DFT results

r²SCAN run on GaP (gallium phosphide), hydrogen interstitial paired with tellurium substituting for phosphorus (remark: Te_P–H_i(+2) is lower with its parts further apart) finished: transition level ε(2+/0) measured from the VBM = 0.35 eV
r2SCAN with HSE06 band edges run on Na14Cd2O9 [P-3], Mg on Na's site, site 6g at 0.04 0.36 0.09 finished: transition level ε(+/0) measured from the VBM = 2.79 eV, transition level ε(+/0) measured down from the CBM = 0.09 eV
r2SCAN with HSE06 band edges run on LaGaOS2 [No. 57], gallium monovacancy finished: transition level ε(+/-) measured from the VBM = 0.67 eV, transition level ε(+/-) measured down from the CBM = 2.37 eV, transition level ε(-/3-) measured from the VBM = 1.35 eV, transition level ε(-/3-) measured down from the CBM = 1.69 eV
r2SCAN with HSE06 band edges run on stannite CuZn2GaSe4 [I-42m], Zn on Ga's site finished: transition level ε(0/-) measured from the VBM = 0.06 eV, transition level ε(0/-) measured down from the CBM = 1.74 eV
DD-RSH-CAM run on wurtz-stannite Li2CdSiS4, nickel substituting for lithium finished: transition level ε(+/0) measured from the VBM = 3.63 eV, transition level ε(+/0) measured down from the CBM = 1.13 eV
r2SCAN with HSE06 band edges run on Ag2GeS3 [No. 36], antimony substituting for germanium finished: transition level ε(+/0) measured from the VBM = 0.63 eV, transition level ε(+/0) measured down from the CBM = 1.01 eV, transition level ε(0/-) measured from the VBM = 1.00 eV, transition level ε(0/-) measured down from the CBM = 0.63 eV
DD-RSH-CAM run on ordered In0.5Ga1.5O3 [No. 2], gallium on the indium site finished: transition level ε(2+/+) measured from the VBM = 0.80 eV, transition level ε(2+/+) measured down from the CBM = 4.42 eV, transition level ε(+/0) measured from the VBM = 1.40 eV, transition level ε(+/0) measured down from the CBM = 3.82 eV
r2SCAN with HSE06 band edges run on beta-SrCN2, sodium substituting for strontium (remark: further charges may be stable) finished: transition level ε(0/-) measured from the VBM = 1.11 eV, transition level ε(0/-) measured down from the CBM = 3.27 eV